First-principles data

1. C$_{16}$H$_{15}$NOS (P1): HSE06 calculated lowest direct bandgap 3.04 eV, calculated band gap including spin-orbit coupling 2.86 eV
2. CuGa$_{3}$K$_{2}$Se$_{6}$ (C2/c): B3LYP calculated lowest direct bandgap 2.36 eV
3. AgNO3 (Pbca): HSE06 calculated lowest direct bandgap 3.78 eV, calculated band gap including spin-orbit coupling 3.76 eV
4. Br$_{6}$CsPaRb (P-31c): HSE06 calculated lowest direct bandgap 3.38 eV